Simulation summary

LaTiAs [P4/nmm] was studied in SCAN, where its unit cell volume equals 135.4 Å³, its number of formula units Z equals 2 and its volume per atom equals 22.56 Å³. Ge₂SiC [R3m] was studied in SevenNet-l3i5 (machine-learned potential) (remark: doubtful: it relaxed to a cell whose proportions differ from the given one's by over 8%), where its cell volume (hexagonal axes, Z = 3) equals 195.7 Å³. AuGa2 [Fm-3m] was studied in CHGNet 0.3.0 (machine-learned potential), where its cell volume (12 atoms) equals 239.5 Å³. Y2Ni12P7 [P-6] was studied in r2SCAN+rVV10, where its unit cell volume equals 254.1 Å³ and its number of atoms in the cell equals 21.